Simulation summary

When Ga2Te2Se (Cc, no. 9) is calculated with r2SCAN+rVV10, the crystal density is 5.36 g/cm³, the energy relative to competing phases is 9 meV per atom and the atomisation energy per atom is 3.24 eV per atom. When ScPdSn intermetallic (P-62m, no. 189) is calculated with r2SCAN, the crystal density is 7.69 g/cm³, the energy relative to competing phases is -33 meV per atom, the atomisation energy per atom is 4.67 eV per atom and the total density of states (TDOS) at EF is 0.28 per eV per atom.